Simulation summary

Task: estimate the r²SCAN+rVV10 result for orthorhombic BaGa2Se4 [Cccm, #66] (at 600 kelvin).
Answer: a-axis κ_ph within one 100 nm crystallite 1.6 W m⁻¹ K⁻¹, lattice thermal conductivity along the b axis within a single 100 nm grain 0.80 W m⁻¹ K⁻¹ and lattice contribution to the thermal conductivity along c within one grain of size 100 nm 0.63 W m⁻¹ K⁻¹

Q: What does r²SCAN+rVV10 give for KMnAs [P4/nmm]?
A: The As 4p electron count per atom (filled states) is 4.6 and the mean energy of the filled arsenic 4p states measured from the valence band edge is -2.28 eV.

Task: estimate the DFT (r2SCAN) result for hexagonal ZrFeP [P-62m, #189].
Answer: net spin moment 0.00 μB/atom

Task: estimate the r²SCAN+rVV10 result for orthorhombic C6H8Cl8N4Pt [Pnnm, #58].
Answer: H 1s electron count per atom (filled states) 0.6, mean energy of the filled hydrogen 1s states measured from the valence band edge -7.26 eV, Cl 3p electron count per atom (filled states) 5.3 and mean energy of the filled chlorine 3p states measured from the valence band edge -2.00 eV